First-principles data

NaCHN<sub>4</sub>·H<sub>2</sub>O in Pmma, #51 was studied in r2SCAN+rVV10, where its energy above hull (E<sub>hull</sub>) equals 197 meV/atom, its cohesive energy E<sub>c</sub> equals 4.21 eV per atom and its density equals 1.82 g/cm3.

The (010) surface of BaPtIn2 in Cmcm was studied in DFT (r2SCAN), where its WF equals 2.2 eV.